## aluminum containing dissolved silver at 450 kelvin
r2SCAN results
free energy of grain boundary segregation: -0.223 eV
solute segregation energy at the strongest trapping site: -0.273 eV
ΔV per solute atom: 1.893 Å3

## O in Al at 750 K
r2SCAN results
free energy of grain boundary segregation: -0.282 eV
solute segregation energy at the strongest trapping site: -0.207 eV
ΔV per solute atom: 9.61 Å3

## copper containing dissolved indium at 800 kelvin
r2SCAN results
free energy of grain boundary segregation: -0.536 eV
solute segregation energy at the strongest trapping site: -0.925 eV
ΔV per solute atom: 9.81 Å3